Calculated properties

r²SCAN+rVV10 run on elpasolite Cs₂AgScBr₆ finished: E_form = -1.8 eV per atom
r²SCAN+rVV10 run on C₁₃H₁₆N₂O₄ (space group No. 4) finished: E_form = -0.3 eV per atom